Computed values

Compound & Symmetry & Theory & VB1–VB2 splitting in the spin channel of the VBM [eV] \\
\hline
LiLa$_{2}$FeO$_{6}$ & R-3, rhombohedral & r²SCAN+U & 0.05 \\
Cs$_{2}$OsO$_{4}$ & Cmcm, orthorhombic & r²SCAN+rVV10 & 0.01 \\
Cs$_{2}$VTeSe$_{2}$ & C2/m, monoclinic & r²SCAN+rVV10 & 0.00 \\
TlIrF$_{6}$ & R-3m, rhombohedral & r2SCAN meta-GGA & 0.41 \\